Calculated properties

Q: What does r²SCAN+rVV10, against HSE06's band edges give for Cd on B's site in B2SeS (R3m) (remark: relaxed again to a c axis 13% shorter than its try's)?
A: The acceptor ionization energy ΔE$_{A}$ from the valence band edge is 0.98 eV and the ionization energy of the deepest defect level, measured from the nearer band edge is 0.98 eV.

Q: What does r²SCAN+rVV10, against HSE06's band edges give for silicon-site manganese in orthorhombic Ag$_{2}$SiSe$_{3}$ (Cmc2$_{1}$, No. 36)?
A: The acceptor ionization energy ΔE$_{A}$ from the valence band edge is 0.52 eV and the ionization energy of the deepest defect level, measured from the nearer band edge is 0.52 eV.

Task: estimate the r²SCAN, against HSE06's band edges result for boron-site nickel in monoclinic AgBO$_{2}$ (Cc, No. 9).
Answer: acceptor ionization energy ΔE$_{A}$ from the valence band edge 0.80 eV, ionization energy of the deepest defect level, measured from the nearer band edge 0.80 eV, defect-related photoluminescence (PL) peak energy 1.32 eV and classical energy barrier to non-radiative capture at the defect 0.68 eV